First-principles data

NiIn4Ag in P4/mmm by PET-OMat-S (machine-learned potential) → unit cell volume (Z = 1) 128.7 Å³, volume per atom 21.44 Å³
Al2Ga3N3O3 in Pmm2 by MACE-MPA-0 (machine-learned potential) → unit cell volume (11 atoms) 134.9 Å³, volume per atom 12.26 Å³